Simulation summary

Q: What does DFT (r2SCAN) give for VMn in Pm-3m?
A: The cell volume V (2 atoms) is 23.30 Å³.